DFT results

## lithium hexahydroxoplatinate(IV) (R3̄, No. 148)
DFT-HSE06 results
calculated band gap: 4.65 eV